Simulation summary

crystal & symmetry & functional & result \\
\hline
Nb2Co4Zn3 & C2/m & DFT (r2SCAN) & principal EFG component Vzz at the Nb site 2.25 ×10²¹ V/m²; EFG asymmetry (Nb) 0.43; size of the Nb NMR quadrupolar coupling CQ 17.4 MHz; maximum niobium nuclear quadrupole resonance (NQR) frequency 2.85 MHz \\
La4Ag3In & R-3m & DFT (r2SCAN) & principal EFG component Vzz at the In site -3.49 ×10²¹ V/m²; EFG asymmetry (In) 0.00; size of the In NMR quadrupolar coupling CQ 65.2 MHz; maximum indium nuclear quadrupole resonance (NQR) frequency 10.9 MHz \\
NpK3Rb2O6 & C2/m & DFT (r2SCAN) & principal EFG component Vzz at the Rb site 9.54 ×10²¹ V/m²; EFG asymmetry (Rb) 0.13; size of the Rb NMR quadrupolar coupling CQ 30.8 MHz; maximum rubidium nuclear quadrupole resonance (NQR) frequency 15.4 MHz; principal EFG component Vzz at the Np site -8.49 ×10²¹ V/m²; EFG asymmetry (Np) 0.62 \\
WNbTiBi5O15 & C2 & DFT (r2SCAN) & principal EFG component Vzz at the Ti site 3.14 ×10²¹ V/m²; EFG asymmetry (Ti) 0.68; size of the Ti NMR quadrupolar coupling CQ 18.7 MHz; maximum titanium nuclear quadrupole resonance (NQR) frequency 3.82 MHz; principal EFG component Vzz at the Nb site 5.06 ×10²¹ V/m²; EFG asymmetry (Nb) 0.33 \\